Simulation summary

Compound & Space group & Functional & Remark & Result \\
\hline
TbIn6Al & Fm-3m & r2SCAN & 4f moments left out & magnetic moment 0.00 μB/formula unit \\
Ho2RuPt & P4/mmm & r2SCAN & 4f moments left out & net moment 0.00 μB/formula unit \\
orthorhombic VAgRb$_{2}$S$_{4}$ & Fddd & r2SCAN+rVV10 & - & magnetic moment 0.00 μB/formula unit \\
cubic CdTb$_{2}$S$_{4}$ & Fd$\bar{3}$m & r2SCAN & 4f moments left out & M$_{tot}$ 0.00 μB per formula unit \\
trigonal Ni$_{3}$CuFe$_{8}$ & P$\bar{3}$m1 & PBEsol & another spin order may be lower & total spin moment 21.49 μB/formula unit \\
tetragonal Rh$_{2}$SrGe$_{2}$ & I4/mmm & r2SCAN & - & total spin moment per formula unit 0.00 μB \\
trigonal Mg$_{2}$BaI$_{6}$ & P$\bar{3}$1m & r2SCAN+rVV10 & - & net moment per formula unit 0.00 μB \\
tetragonal Bi$_{3}$ThLa$_{2}$ & I4/mmm & r2SCAN+rVV10 & - & magnetic moment 0.00 μB per formula unit \\
monoclinic TaCd$_{2}$Na$_{3}$O$_{6}$ & C2/m & r2SCAN & - & net moment 0.00 μB/formula unit \\
orthorhombic Ni$_{9}$PtMn$_{2}$ & Cmmm & LDA & another spin order may be lower & total magnetic moment per formula unit 10.20 Bohr magnetons \\
CeSi & Pnma & PBE & - & magnetic moment 0.83 μB/formula unit \\
tetragonal AmNTe & P4/nmm & r2SCAN+D3(BJ) & another spin order may be lower & total magnetic moment 4.64 μB/formula unit \\
RbBa4Zn2Al3Bi & #187 & r2SCAN & - & net magnetic moment 0.00 μB per formula unit \\
orthorhombic Ir$_{4}$CaLiB$_{4}$ & F222 & r2SCAN & - & total spin moment per formula unit 0.00 μB \\
tetragonal Rb$_{2}$GeTe$_{5}$ & I4/mcm & r2SCAN+rVV10 & - & magnetic moment 0.00 μB per formula unit \\
HfCrCo & Imma & r2SCAN & - & total magnetic moment per formula unit 0.00 μB \\